formula, symmetry, functional, remark, result
TaCoNiAl intermetallic, "F-43m, no. 216", MS2, "doubtful: a missing or small moment may come from starting with too little spin, or none", volume of the unit cell (16 atoms) 205.3 Å³
C2NbSi, "Ima2, no. 46", PET-OMat-S (machine-learned potential), -, unit cell volume (32 atoms) 400.4 Å³; volume per atom 12.51 Å³
Hg2Tl6Sb, P-62m, DFT-r2SCAN, -, unit cell volume 276.0 Å³; number of atoms in the cell 9
Fe3Ni2 intermetallic, "R-3m, no. 166", MACE-MPA-0 (machine-learned potential), -, "cell volume V (hexagonal axes, 15 atoms) 174.9 Å³"
rubidium calcium uranium selenide (Rb2Ca2USe6), "C2/m, no. 12", r²SCAN+rVV10, -, conventional cell volume 718.1 Å³; number of atoms in the cell 22
Ag2Si2O5, Pbcm, DFT-r2SCAN, -, conventional cell volume 542.2 Å³; number of atoms in the cell 36; volume per atom 15.06 Å³
scandium iron rhodium boride (Sc2FeRh5B2), "P4/mbm, no. 127", DFT-r2SCAN, -, unit cell volume 261.8 Å³; number of atoms in the cell 20; volume per atom 13.09 Å³
yttrium scandium indium nitride (YSc3In3N7), "R3m, no. 160", PET-OMAD-S (machine-learned potential), -, cell volume (hexagonal axes) 511.8 Å³; number of atoms in the cell 42; volume per atom 12.19 Å³
Bi2Cu2O4Se2Zr, "I4/mmm, no. 139", DFT-r2SCAN, -, cell volume V (22 atoms) 339.0 Å³
antiferrodistortive strontium titanium trioxide, -, DFT-PBE, -, volume of the conventional unit cell 243.9 Å³; number of atoms in the cell 20
ScNbV4 intermetallic, "F-43m, no. 216", WC, -, cell volume 369.0 Å³; number of atoms in the cell 24
Pd3Cu2Ag intermetallic, "P-3m1, no. 164", DFT-PBEsol, -, volume of the unit cell 83.62 Å³; number of formula units Z 1
copper manganese antimonide (CuMnSb), "I-4m2, no. 119", DFT-PBE, -, volume of the unit cell 112.9 Å³; number of atoms in the cell 6
Cs2PuCl6, P-3m1, r²SCAN+rVV10, -, unit cell volume 282.8 Å³; number of atoms in the cell 9
InAl3Sb4, Pmn21, r²SCAN+rVV10, -, volume of the unit cell 486.9 Å³; number of formula units Z 2; volume per atom 30.43 Å³
N11Si6Y3, "P4bm, no. 100", MACE-MPA-0 (machine-learned potential), -, cell volume 482.8 Å³; number of formula units Z 2
CaPtLi2 intermetallic, "P4/mmm, no. 123", optPBE-vdW, -, conventional cell volume 78.67 Å³; number of atoms in the cell 4
ScBiO3, Cc, DFT-r2SCAN, -, conventional cell volume (40 atoms) 550.6 Å³
fluorite-type cobalt disilicide, "Fm-3m, no. 225", DFT-r2SCAN, -, volume of the conventional unit cell (12 atoms) 150.0 Å³
zirconium nickel silicide (Zr2Ni3Si4), "Cmce, no. 64", DFT-r2SCAN, -, conventional cell volume 486.7 Å³; number of formula units Z 4
strontium palladium lithium arsenide (Sr2PdLiAs2), "Amm2, no. 38", DFT-PBEsol, -, volume of the unit cell (Z = 2) 277.0 Å³
copper gold sulfide (CuAu3S2), "C2/m, no. 12", DFT-r2SCAN, -, unit cell volume (Z = 2) 266.5 Å³
Sc2VZn intermetallic, "P4/mmm, no. 123", DFT-PBEsol, not the ground state; doubtful, unit cell volume (4 atoms) 71.04 Å³
δ-CuTi, -, OFR2, -, unit-cell volume 27.71 Å³; number of formula units Z 1